Q: What does MACE-MPA-0 (machine-learned potential) give for NbNi2Si2 (space group I4/mmm, tetragonal) (remark: without LO-TO splitting)?
A: The highest-frequency Γ mode without LO–TO splitting is 517 cm⁻¹.

Q: What does PET-OMat-S (machine-learned potential) give for Rb2MnI5Br (space group I4mm, tetragonal) (remark: without LO-TO splitting)?
A: The highest-frequency Γ mode without LO–TO splitting is 231 cm⁻¹.

Q: What does hybrid DFT (HSE06) give for NiZnGa (space group P4_2/mmc, tetragonal) (remark: without LO-TO splitting)?
A: The highest-frequency Γ mode without LO–TO splitting is 274 cm⁻¹.

Q: What does DFT (r2SCAN) give for Bi2O2S (space group Pnnm, orthorhombic) (remark: without LO-TO splitting)?
A: The highest-frequency Γ mode without LO–TO splitting is 546 cm⁻¹.

Q: What does DFT (r2SCAN) give for BaScSiF (space group P4/nmm, tetragonal) (remark: without LO-TO splitting)?
A: The highest-frequency Γ mode without LO–TO splitting is 318 cm⁻¹.

Task: estimate the PET-OMat-S (machine-learned potential) result for GaAlPBi (space group P3m1, trigonal) (remark: without LO-TO splitting).
Answer: highest-frequency Γ mode without LO–TO splitting 345 cm⁻¹

Task: estimate the DFT-PBEsol result for SnTaNbO6 (space group Cm, monoclinic) (+1% biaxial strain in the (001) plane) (remark: without LO-TO splitting).
Answer: highest-frequency Γ mode without LO–TO splitting 805 cm⁻¹

Q: What does DFT (r2SCAN) give for Te3SeO8 (space group C2, monoclinic) (at 8 GPa) (remark: without LO-TO splitting)?
A: The highest-frequency Γ mode without LO–TO splitting is 819 cm⁻¹.

Task: estimate the DFT-PBEsol result for Cs2NbO3F (space group I4mm, tetragonal) (remark: without LO-TO splitting).
Answer: highest-frequency Γ mode without LO–TO splitting 790 cm⁻¹

Q: What does PET-OMat-S (machine-learned potential) give for PtPdSi2 (space group P4/mmm, tetragonal) (remark: without LO-TO splitting)?
A: The highest-frequency Γ mode without LO–TO splitting is 199 cm⁻¹.

Task: estimate the r²SCAN+rVV10 result for CsRb2Sb2Cl9 (space group P-3m1, trigonal) (remark: has imaginary modes; without LO-TO splitting).
Answer: highest-frequency Γ mode without LO–TO splitting 307 cm⁻¹

Q: What does DFT (r2SCAN) give for LaScS3 (space group Pnma, orthorhombic) (remark: without LO-TO splitting)?
A: The highest-frequency Γ mode without LO–TO splitting is 357 cm⁻¹.